Simulation summary

According to DFT-PBEsol, AlB2N2P in I-4m2 (remark: without LO-TO splitting) has an ω_max(Γ) of 936 cm-1.
At the a calculation of effective masses (r2SCAN on HSE06+D3's structure, without spin-orbit coupling) level, NaBaBi in Pnma shows a direction-averaged hole mass of 0.46 mₑ, an electron DOS mass of 0.44 mₑ, an electron effective mass in the lightest direction of 0.17 mₑ, a maximum directional electron effective mass of 0.87 mₑ, an energy separation to the next conduction band at the CBM of 0.44 eV and a density of states effective mass of holes m_dh of 0.49 mₑ.
According to DFT-PBEsol, SrAl₄ in I4/mmm has an intrinsic resistivity at 300 K of 21 micro-ohm cm.
At the r2SCAN+rVV10 level, Hg₄BClF₃ in P1 shows a mean atomic volume of 21 Å³/atom.
At the DFT (LDA) level, NaAg₂ in Fd-3m (remark: without LO-TO splitting) shows an ω_max(Γ) of 240 cm-1.
At the PBE0 level, BaZn(CO3)2 in R-3 shows a formation enthalpy of -1.9 eV per atom.
According to DFT (r2SCAN), NaPd₂Sb in Fm-3m has a total magnetic moment per atom of 0.0 μ_B/atom.
According to PET-OMAD, quasi-harmonic to first order (on a structure that the potential relaxed and DFT didn't), anatase titanium dioxide has a mean linear thermal expansivity at 300 K calculated with a machine-learned force field (MLFF) of 8.1 10⁻⁶/K, a mean linear thermal expansion coefficient from 300 to 1000 K predicted by a machine-learning potential of 9.7 10⁻⁶/K, a linear thermal expansion coefficient along the a axis at 300 K from a machine-learning potential of 6.3 10⁻⁶/K, an α_b (300 K, MLIP) of 6.3 10⁻⁶/K and a thermal expansion coefficient along the c axis at 300 K from a machine-learned potential of 11.6 10⁻⁶/K. In experiments on TiO2 (I41/amd), the linear thermal expansion coefficient is 10.2 10⁻⁶/K (anatase, polycrystal), the linear thermal expansion coefficient is 4.68 10⁻⁶/K (anatase, in the basal plane, 313 K) and the linear thermal expansion coefficient is 8.19 10⁻⁶/K (anatase, along c, 313 K).
At the DFT (LDA) level, AlIn₃Sb₄ in P-43m shows a formation enthalpy of -0.1 eV per atom.
According to DFT (r2SCAN), A15 trimolybdenum silicide (remark: doubtful) has a near-Fermi-level density of states (DOS, window half-width ≈ 0.2 eV) of 0.462 states/eV per atom.
According to a calculation of effective masses (r2SCAN on HSE06+D3's structure, without spin-orbit coupling), cadmium tetraiodomercurate in C2/m has a minimum eigenvalue of the hole effective-mass tensor of 0.84 mₑ, a m_h* along the heaviest direction of 1.92 mₑ, a splitting between the top two valence bands at the VBM of 0.05 eV, a closest approach in energy of the next band to the lowest conduction band in the vicinity of the CBM of 1.23 eV, a minimum energy spacing between the highest and second-highest valence bands near the band edge of 0.00 eV and a splitting between the spin-up and spin-down conduction band minima of 0.00 eV.
At the DFT-PBEsol level, InAlN₂ in R3m (+1.6% biaxial (0001) strain at constant perpendicular cell length) shows a mean distance to the closest neighbouring atom of 1.968 Å, a minimum distance from N to its nearest neighbors of 1.872 Å and a distance from N to its farthest first-shell neighbor of 2.190 Å.
According to r2SCAN+rVV10, Rb₂NiS₂ in Immm has a mean refractive index change per unit pressure of 10.91 10⁻³ per GPa, a highest photoelastic stress coefficient of 31.2 per TPa, a highest AO figure of merit for longitudinal acoustic waves of 21.37 10⁻¹⁵ s³/kg and a maximum Brillouin figure of merit n⁷p²/(ρv) of 915.4 10⁻⁹ m² s/kg.
At the DFT (r2SCAN) level, D019 Ti₃In in P6₃/mmc shows a crystallographic density D_x of 5.97 g/cm³, a formation energy with respect to competing phases of 10 meV/atom, an energy of cohesion of 4.29 eV per atom and a D(E_F) of 0.68 per eV per atom.
According to r2SCAN+rVV10, KBa2NPo in Pmc21 has a total magnetic moment per atom of 0.0 μ_B/atom.
According to r2SCAN+rVV10, Sb₃S₄Cl in C2/m has a crystallographic density D_x of 4.73 g/cm³, a formation energy with respect to competing phases of 65 meV/atom and an energy of cohesion of 3.14 eV per atom.